Calculations on GeSe4TeZn4 (space group I4/m) with PET-OMat-S (machine-learned potential) yield a cell volume (Z = 2) of 420.2 Å³ and a volume per atom of 21.01 Å³.
With PET-OMAD-S (machine-learned potential), we obtain for OTl (space group I4/mmm) a cell volume (8 atoms) of 160.2 Å³.
With HSE06, we obtain for SeSr3Te2 (space group P-3m1) a cell volume (6 atoms) of 211.1 Å³ and a volume per atom of 35.18 Å³.
With r²SCAN, we obtain for CuGe2Ni3 (space group Imma) a cell volume of 284.9 Å³, a number of formula units Z of 4 and a volume per atom of 11.87 Å³.
With MACE-MPA-0 (machine-learned potential), we obtain for GaIn3N6Sc2 (space group Cm) a cell volume of 355.5 Å³, a number of formula units Z of 2 and a volume per atom of 14.81 Å³.
With PET-MAD-S 1.6 (machine-learned potential), we obtain for CCuLa2Rh (space group P4/mmm) a cell volume of 108.3 Å³ and a number of atoms in the cell of 5.
Calculations on LaLuTa2O8 (space group C2) with PET-OMat-S+D3(BJ) (machine-learned potential) yield a cell volume (24 atoms) of 305.8 Å³ and a volume per atom of 12.74 Å³.
Calculations on Cd2MgZn (space group Fm-3m) with LDA yield a cell volume of 288.0 Å³ and a number of atoms in the cell of 16.
With PBEsol, we obtain for MoTa5 (space group Cmmm) a cell volume of 206.5 Å³, a number of atoms in the cell of 12 and a volume per atom of 17.21 Å³.
With MACE-MPA-0 (machine-learned potential), we obtain for LaYO3 (space group P-3m1) a cell volume (Z = 2) of 152.2 Å³ and a volume per atom of 15.22 Å³.
Calculations on TiIrRhPb (space group I-4m2) with r²SCAN+SOC yield a cell volume (8 atoms) of 129.8 Å³.
With r²SCAN, we obtain for rhodium diarsenide (space group P21/c) a cell volume of 209.6 Å³, a number of formula units Z of 4 and a volume per atom of 17.47 Å³.
With r²SCAN, we obtain for C6Hf9Sb2 (space group C2/m) a cell volume of 552.5 Å³, a number of formula units Z of 2 and a volume per atom of 16.25 Å³.
With r²SCAN, we obtain for chalcopyrite zinc silicon diarsenide a cell volume (16 atoms) of 343.4 Å³.
With r²SCAN+D3(BJ)-ATM, we obtain for Cu2GeSeTe2 (space group Cm) a cell volume of 296.0 Å³, a number of atoms in the cell of 12 and a volume per atom of 24.66 Å³.
With PBEsol, we obtain for Co2Ag2CuRh (space group C2/m) a cell volume of 322.5 Å³ and a number of formula units Z of 4.
Calculations on Pt5Si (space group C2/m) with r²SCAN yield a cell volume of 182.0 Å³ and a number of atoms in the cell of 12.
Calculations on Se5Ta2 (space group Cmmm) with PBEsol yield a cell volume of 385.2 Å³ and a number of atoms in the cell of 14.
Calculations on Hf2CSn (space group R3m) with r²SCAN yield a cell volume (hexagonal axes) of 208.2 Å³, a number of atoms in the cell of 12 and a volume per atom of 17.35 Å³.
Calculations on AlInSb2 (space group R3m) with PBEsol yield a cell volume (hexagonal axes) of 382.4 Å³, a number of formula units Z of 3 and a volume per atom of 31.87 Å³.
With HISS, we obtain for Al4GaPSb4 (space group R3m) a cell volume (hexagonal axes, 30 atoms) of 810.8 Å³.
With BLYP, we obtain for Cu2HgSnTe4 (space group Aem2) a cell volume (32 atoms) of 1065 Å³.
With MACE-MPA-0 (machine-learned potential), we obtain for Cd2In3NbZn (space group C2/m) a cell volume (14 atoms) of 315.6 Å³.
Calculations on Cr2Pt8V (space group Immm) with PBEsol yield a cell volume of 328.0 Å³, a number of atoms in the cell of 22 and a volume per atom of 14.91 Å³.
With PET-OMAD-S (machine-learned potential), we obtain for AgInMg2S4 (space group Cm) a cell volume of 369.9 Å³, a number of atoms in the cell of 16 and a volume per atom of 23.12 Å³.
With PBEsol, we obtain for GeSi3Ti2 (space group Aem2) a cell volume of 346.4 Å³, a number of formula units Z of 4 and a volume per atom of 14.43 Å³.
Calculations on GdPd3 (space group Pm-3m) with BEEF-vdW yield a cell volume (4 atoms) of 73.48 Å³.
Calculations on CdPbSeTe (space group P-4m2) with PBEsol yield a cell volume (8 atoms) of 292.4 Å³ and a volume per atom of 36.55 Å³.
With PBE, we obtain for CuO5Zn4 (space group R3m) a cell volume (hexagonal axes, 30 atoms) of 368.9 Å³ and a volume per atom of 12.30 Å³.
With PBE, we obtain for NbCrN2 (space group P3m1) a cell volume of 47.30 Å³ and a number of formula units Z of 1.
Calculations on α-bismuth trioxide with r²SCAN yield a cell volume (20 atoms) of 332.5 Å³.
With PBEsol, we obtain for F6MoP (space group R-3) a cell volume (hexagonal axes) of 325.1 Å³ and a number of atoms in the cell of 24.